With r2SCAN+rVV10, we obtain for Os(10-10) [P63/mmc] on top of NbBO4(100) [I41/amd], coincidence cell 2 a minimum atom–atom distance between film and substrate of 1.95 angstrom and an interface dipole (ID) of -0.333 eV.
Calculations on the Hf_In–v_O pair in bixbyite In2O3 with PBE0 yield a pair binding energy (Hf_In¹⁺ + v_O²⁺ ⇌ (Hf_In-v_O)³⁺, positive = bound) of -1.02 eV and a pair binding energy (Hf_In¹⁺ + v_O¹⁺ ⇌ (Hf_In-v_O)²⁺, positive = bound) of -0.82 eV.
With r2SCAN, we obtain for GdWO4 in Cmmm, orthorhombic a density of states within about 0.2 eV of the Fermi energy of 0.405 states/eV per atom, a spin polarization near the Fermi level of -1.48 % and a largest atomic spin magnetic moment of 6.741 μB.
Calculations on K3Cu2MnBr9 in P-3m1, trigonal with r2SCAN+U+rVV10 yield a formation energy per atom of -1.2 eV per atom.
Calculations on NaNCO in R3m, rhombohedral (pressure: 7.5 GPa) with LDA yield a computed band gap of 4.4 eV.
With PET-MAD-S 1.6 (machine-learned potential), we obtain for LaAlS3 in R-3c (+3% uniaxial strain along [1-100]) a V/N of 21 Å3/atom.
Calculations on Lu in R-3m, rhombohedral with r2SCAN yield a reflectance at 450 nm of 52 %, a reflectance at 550 nm of 52 %, a reflectance at 633 nm of 53 % and a reflectance at 650 nm of 54 %.
With PBEsol, we obtain for Ti2Ni3Si4 in P-3m1, trigonal a computed band gap of 0.0 eV.
With PBEsol, we obtain for In5PSb4 in R3m, rhombohedral (under biaxial strain of +1.5% in the (0001) plane) a V/N of 33 Å3/atom.
Calculations on AuTeI in P21/c with r2SCAN+rVV10 yield an elastic tensor component C11 of 19.3 GPa, an elastic tensor component C12 of 11.4 GPa, an elastic tensor component C13 of 19.3 GPa, an elastic tensor component C22 of 32.4 GPa, an elastic tensor component C23 of 23.6 GPa and an elastic tensor component C33 of 45.9 GPa.
Calculations on KScPuBr6 in P-31c, trigonal with r2SCAN+U yield an absolute local spin moment on Sc including SOC of 0.28 μB, an absolute local spin moment on Pu including SOC of 5.15 μB and a net spin moment with SOC of 5.86 μB per formula unit.
With r2SCAN+rVV10, we obtain for the (101) surface of Y2Se2S in Immm (ending in YSe over S) a γ_surf of 0.9 J/m^2.
Calculations on a-Se45Te28Ge27 with r2SCAN (remark: a learned potential made the glass) yield a static relative permittivity of 11.5.
Calculations on Ba2CaZn3F12 in R-3m, rhombohedral with r2SCAN shifted to the HSE06 gap yield a direct absorption onset at α = 1 μm⁻¹ of 8.20 eV, a computed absorption edge offset above E_g of 1.40 eV, a direct absorption onset at α = 10 μm⁻¹ of 8.72 eV, a direct contribution to the absorption coefficient at 589 nm of 0.00 per μm and a η_max of an ideal 0.5 μm thick solar cell (direct transitions only) of 0.0 %.
With PBEsol, we obtain for In2Al3GaAs4P2 in Cm, monoclinic (pressure: 4 GPa) a wavenumber of the lowest-lying optical phonon at the Brillouin zone centre (negative if imaginary) of 23.28 cm-1.
With r2SCAN + spin-orbit coupling, we obtain for TiCrGaC in P-6m2, hexagonal a m_L(Ti) with spins along the c direction of -0.002 μB, an orbital moment per Ti atom (M ∥ a) of -0.002 μB and an orbital moment per Cr atom (M ∥ a) of -0.014 μB.
Calculations on K5PdAuO2 in P4/mmm, tetragonal with r2SCAN+rVV10 yield an energy separation between the two highest valence bands of 0.00 eV.
With r2SCAN with HSE06 band edges, we obtain for Tb on Pr's site in BaPr2Sc2O7 in P42/mnm (in the growth that favours it most) (remark: further charges may be stable) a formation energy with the Fermi level at midgap of 0.12 eV.
Calculations on electrons in MgAl2Se4 in I-4 with r2SCAN + spin-orbit coupling yield a thermopower S with 1e+18 carriers/cm³ at 600 K of -532 μV K⁻¹, a thermopower S with 1e+19 carriers/cm³ at 600 K of -338 μV K⁻¹, a thermopower S with 1e+20 carriers/cm³ at 600 K of -173 μV K⁻¹ and a thermopower S with 1e+21 carriers/cm³ at 600 K of -63 μV K⁻¹.
With r2SCAN, we obtain for NbPt12In3 in P4/mmm, tetragonal an EFG asymmetry (Nb) of 0.00.
With r2SCAN+rVV10, we obtain for C36H30I2P2Pd in P-1, triclinic a formation energy per atom of 0.0 eV per atom.
Calculations on an O_i center in La2Si2O7 in C2/m, monoclinic with r2SCAN with HSE06 band edges yield an E_ZPL (electron capture, initial charge -1) of 3.26 eV.
Calculations on FePdIrO6 in P-31c, trigonal with r2SCAN+U yield a n(Fe 3d) per atom summed over filled states of 5.6, an occupied Fe 3d band centre relative to E_F of -6.34 eV, a n(Pd 4d) per atom summed over filled states of 8.0, an occupied Pd 4d band centre relative to E_F of -3.87 eV, a n(Ir 5d) per atom summed over filled states of 6.3 and an occupied Ir 5d band centre relative to E_F of -4.65 eV.
With r2SCAN+rVV10, we obtain for KAuPaTe3 in Cmcm a largest magnetic moment from the spin density integrated over an atomic sphere of 1.08 μB.